Simulation summary

Ge2HfLi2Rh2Zr [P-4m2, #115] was studied in DFT-HSE06, where its calculated electronic band gap equals 2.0 eV.
Within DFT-HSE06, yttrium iridium oxide (Y2IrO6) [P2_1/c, #14] is found to have a calculated electronic band gap of 1.8 eV.
Within HSE03, Ti4W [I4/m] is found to have a calculated electronic band gap of 0.0 eV.
francium osmium chloride (Fr2OsCl6) [Fm-3m, #225] was studied in r²SCAN+rVV10, where its calculated electronic band gap equals 0.4 eV.
CuAu7Ag2 intermetallic [C2, #5] was studied in DFT-r2SCAN, where its calculated electronic band gap equals 0.0 eV.
C7H3ClN2O2 [P-1] (at 3 GPa) was studied in HSE06+D3(BJ), where its calculated electronic band gap equals 3.7 eV.
Within DFT-HSE06, ordered TiGe0.5Si0.5 [P2_1/m, #11] is found to have a calculated electronic band gap of 0.0 eV.
Within DFT-HSE06, sodium thallium silver chloride (NaTlAg2Cl6) [R3, #146] is found to have a calculated electronic band gap of 2.1 eV.
Within DFT-r2SCAN, lanthanum rhodium iridium antimonide (La2Rh3IrSb4) [P-4m2, #115] is found to have a calculated electronic band gap of 0.0 eV.
diphosphorus trioxide (P2O3) [P2_1/c, #14] was studied in DFT-HSE06, where its calculated electronic band gap equals 4.8 eV.
Within HISS, lutetium scandium vanadium oxide (LuScV2O8) [I-4m2, #119] is found to have a calculated electronic band gap of 5.2 eV.
Within r²SCAN+rVV10, CuCoIn2Se5 [I-42d] is found to have a calculated electronic band gap of 0.0 eV.
Within DFT-r2SCAN, Ce2N2PuSb2 [C2/m, #12] is found to have a calculated electronic band gap of 0.2 eV.
LaAu2SbAs [P4/nmm] (on the lattice of LaPd2SbAs) was studied in TASK, where its calculated electronic band gap equals 0.0 eV.
Nd2Fe15Co2 intermetallic [R-3m, #166] was studied in DFT-r2SCAN (remark: 4f levels left out), where its calculated electronic band gap equals 0.0 eV.
K2LiO9Sb3 [Pnn2, #34] was studied in an optimally tuned hybrid with spin-orbit coupling, where its calculated electronic band gap equals 5.1 eV.